{"compound": "trigonal BiI3", "space_group": "P-31m, #162", "system": "zirconium substitutional on bismuth", "method": "r2SCAN+rVV10 with HSE06 band edges", "(+1/0) charge transition level above the VBM [eV]": 1.92, "(+1/0) charge transition level below the CBM [eV]": 0.96, "(−1/−3) charge transition level above the VBM [eV]": 2.66, "(−1/−3) charge transition level below the CBM [eV]": 0.22}
{"compound": "tetragonal Li2SrGeS4", "space_group": "I-42m, #121", "system": "interstitial hydrogen atom", "method": "HSE06 hybrid DFT", "(+1/−1) charge transition level above the VBM [eV]": 2.20, "(+1/−1) charge transition level below the CBM [eV]": 1.04}